First-principles data

According to r²SCAN+U + spin-orbit coupling, hexagonal CaNiO3 (P63mc, hexagonal) has a Seebeck coefficient at zero doping and 900 K with 1/τ(E) ∝ DOS(E) of 902 μV K⁻¹.